Calculated properties

Formula; Symmetry; Theory; Remark; Result
NaS₄SiTb; P2₁/m; r2SCAN meta-GGA; -; unit cell volume (Z = 2) 316.1 Å³
Al₅Ir₄Pt; P4/mmm; GGA-PBEsol; -; "unit cell volume 136.0 Å³; number of formula units Z 1"
Al6P2As3Sb; Pmm2; PET-OMAD-S (machine-learned potential); -; "unit cell volume 275.0 Å³; number of atoms in the cell 12; volume per atom 22.92 Å³"
CdO₂Sn; P4/mmm; PET-OMat-S (machine-learned potential); -; unit cell volume (4 atoms) 60.55 Å³
PdAuO2; R-3m; r2SCAN meta-GGA; -; unit cell volume (hexagonal axes, Z = 3) 172.3 Å³
triclinic thallium antimony sulfide; -; vdW-DF2; it relaxed far from the starting structure; unit cell volume (Z = 4) 512.2 Å³
NiAg2; I4/mmm; EAM (force field); -; "unit cell volume 92.77 Å³; number of formula units Z 2"
B₂K₂O₆Zr; R3̄m; r2SCAN meta-GGA; -; unit cell volume (hexagonal axes, Z = 3) 424.1 Å³
Cu₅Zr₃; C2/c; r2SCAN meta-GGA; -; "unit cell volume 1001 Å³; number of atoms in the cell 64; volume per atom 15.64 Å³"
niobium pentoxide; Cm; GGA-PBEsol; -; "unit cell volume 532.9 Å³; number of formula units Z 6; volume per atom 12.69 Å³"
C₃HfV₂; P3̄m1; AM05; -; unit cell volume (Z = 1) 59.01 Å³
Hf₃N₄V; C2/m; MACE-MPA-0 (machine-learned potential); -; unit cell volume (Z = 2) 175.5 Å³
GeMg₄Si; P4/mmm; DFT-LDA; -; "unit cell volume 125.8 Å³; number of formula units Z 1; volume per atom 20.97 Å³"
Mn₅O₁₈Ti₄; P1̄; r2SCAN meta-GGA; -; "unit cell volume (27 atoms) 276.8 Å³; volume per atom 10.25 Å³"
GaInS₃; P6₁; PET-OMat-S (machine-learned potential); -; "unit cell volume 746.3 Å³; number of atoms in the cell 30"
spinel tricobalt tetrasulfide; -; SevenNet-0 (machine-learned potential); -; "unit cell volume 804.9 Å³; number of formula units Z 8"